Compound & Symmetry & Method & Result \\
\hline
YRu$_{2}$GaSi & I4mm & DFT (r2SCAN) & volume of the unit cell (10 atoms) 172.0 Å³ \\
Ir$_{2}$Pt$_{2}$Ga$_{3}$Ge$_{4}$ & R$\bar{3}$m & DFT (r2SCAN) & volume of the unit cell (hexagonal axes, Z = 3) 558.0 Å³ \\